With r²SCAN, we obtain for TlHg3F7 (space group #12) an EFG Vzz (Tl) of 13.3 ×10²¹ V/m² and a η of the EFG at Tl of 0.78.

Calculations on VF5 (space group #85) with HSE06+D3 (remark: without LO-TO splitting) yield a highest phonon wavenumber at q = 0 (without LO–TO splitting) of 828 1/cm.

With r²SCAN+SOC, we obtain for AgSi (space group #71) a computed bandgap of 0.00 eV.

With r²SCAN, we obtain for Y2TiN2 (space group R-3m) a formation energy from the elements of -1.37 eV atom⁻¹.

Calculations on Ag5Sn2Te7 (space group #5) with r²SCAN+rVV10 yield a NN Ag–Te separation of 2.73 Å and a NN Sn–Te separation of 2.76 Å.

With r²SCAN, we obtain for Ag2B2Se3S (space group C2) (at 300 K) a frequency at 50% cumulative lattice thermal conductivity for 100 nm grains of 59 1/cm and a frequency at 90% cumulative lattice thermal conductivity for 100 nm grains of 319 1/cm.

Calculations on the (10-10) surface of wurtzite MgSe (space group P63mc) (ending in MgSe over MgSe) with r²SCAN+rVV10 yield a height of occupied surface states above the valence-band maximum (VBM) of 0.21 eV and a mean of the two principal surface stresses (tension positive) of 0.0 N/m.

With r²SCAN+rVV10, we obtain for Sr2CaAsN (space group P4/mmm) a formation energy from the elements of -1.17 eV atom⁻¹.